Q: What does PBEsol+DMFT give for HfPtNiGa (F-43m)?
A: The electronic specific heat coefficient Cel/T is 6.760 mJ/(mol K²).

Q: What does PBEsol+DMFT give for CoSbTi₂ (P2₁/m)?
A: The electronic specific heat coefficient Cel/T is 9.772 mJ/(mol K²).

Task: estimate the PBEsol+DMFT result for AgHfTi (I4mm).
Answer: electronic specific heat coefficient Cel/T 3.675 mJ/(mol K²)

Q: What does PBEsol+DMFT give for Co₂NiSc₄Zn (R3̄m)?
A: The electronic specific heat coefficient Cel/T is 20.352 mJ/(mol K²).

Task: estimate the PBEsol+DMFT result for AsRuZn (P6̄2m).
Answer: electronic specific heat coefficient Cel/T 2.670 mJ/(mol K²)

Q: What does PBEsol+DMFT give for MnP-type MoAs (Pnma)?
A: The electronic specific heat coefficient Cel/T is 2.946 mJ/(mol K²).

Task: estimate the PBEsol+DMFT result for the (110) CoGaNbRh surface (F4̄3m) (thickness t = 8.6 Å).
Answer: electronic specific heat coefficient Cel/T 13.968 mJ/(mol K²)

Q: What does PBEsol+DMFT give for B₃TaTi (Cmcm)?
A: The electronic specific heat coefficient Cel/T is 1.745 mJ/(mol K²).

Q: What does PBEsol+DMFT give for the (101̄0) Co₃Sc₂Si surface (P6₃/mmc) (thickness t = 4.3 Å)?
A: The electronic specific heat coefficient Cel/T is 37.332 mJ/(mol K²).

Task: estimate the PBEsol+DMFT result for GeLaPd₂Si (I4mm).
Answer: electronic specific heat coefficient Cel/T 5.250 mJ/(mol K²)

Task: estimate the PBEsol+DMFT result for Co₅Rh₃ (I4̄m2).
Answer: electronic specific heat coefficient Cel/T 77.744 mJ/(mol K²)

Q: What does PBEsol+DMFT give for BiInNi₆Sn₄ (Amm2)?
A: The electronic specific heat coefficient Cel/T is 17.17 mJ/(mol K²).

Task: estimate the PBEsol+DMFT result for a (0001)-oriented film of Co₃Fe₂ (≈10-Å-thick layer, film plane {111} in the underlying cubic frame, outermost Fe exchanged for Ru).
Answer: electronic specific heat coefficient Cel/T 37.585 mJ/(mol K²)

Task: estimate the PBEsol+DMFT result for CoNiSi₂ (Pmm2) (superlattice with 3/3 periodicity).
Answer: electronic specific heat coefficient Cel/T 9.328 mJ/(mol K²)

Q: What does PBEsol+DMFT give for TaRhPtPd (I-4m2)?
A: The electronic specific heat coefficient Cel/T is 5.716 mJ/(mol K²).

Q: What does PBEsol+DMFT give for the (100) MoO₆TiV surface (P4₂nm) (thickness t = 4.7 Å)?
A: The electronic specific heat coefficient Cel/T is 81.531 mJ/(mol K²).